DFT results

r²SCAN gives Al₂GeS(110) (I4̄2d) (Al₂GeS termination above Al₂GeS) a surface energy γ of 0.8 J m⁻².
r2SCAN+rVV10 gives ZnMg₄S₅(310) (I4/m) a surface energy γ of 0.6 J m⁻².
r²SCAN gives Ru₂Sr₂O₇(110) (Fd3̄m) a surface energy γ of 1.1 J m⁻².
HSE predicts that Co₆V₇(101̄1) (R3̄m) (t_film = 4.0 Å) (remark: doubtful: it includes the strain energy of another functional's geometry) has a surface energy γ of 3.1 J m⁻².
r²SCAN gives TiZrC(010) (Pmmn) a surface energy γ of 1.8 J m⁻².
RPBE gives Sn₂Cu₅Te₇(311̄) (C2) a surface energy γ of 0.2 J m⁻².
r2SCAN+rVV10 gives the (131) surface of KNa3Al4Se6 (C2/m) a surface energy γ of 0.5 J m⁻².
r2SCAN+rVV10 predicts that Sn₂In₆Cd₂AsP₉(22̄1) (P1) has a surface energy γ of 0.8 J m⁻².
r2SCAN+rVV10 gives IrRhSe₃(001) (P2₁/c) a surface energy γ of 1.0 J m⁻².
r²SCAN gives RuBaO₄F(010) (P1̄) (O termination above O) a surface energy γ of 0.2 J m⁻².
r2SCAN+SOC gives CuSr(112̄0) (R3̄m) (t_film = 4.3 Å) (remark: doubtful: it includes the strain energy of another functional's geometry) a surface energy γ of 0.7 J m⁻².
r²SCAN predicts that PdCs₂Te₂(100) (Immm) (t_film = 4.1 Å) has a surface energy γ of 0.4 J m⁻².